compound, symmetry, theory, result
Ba4Mg3(CO3)6(C2O4), "P-1, #2", PBE0, cell volume (Z = 1) 467.7 Å³
Hf6NiBi2, "P-62m, #189", HSE06 hybrid DFT, cell volume (Z = 1) 192.3 Å³
La6CP2S3, "C2/m, #12", r2SCAN+rVV10, cell volume 612.2 Å³; number of formula units Z 2
Ru2O5, "C2/c, #15", r2SCAN meta-GGA, cell volume (Z = 4) 296.0 Å³